{"compound": "CaAlTaO5", "space_group": "C2/c", "method": "r2SCAN", "calculated minimum vertical gap between the valence and conduction bands [eV]": 4.57}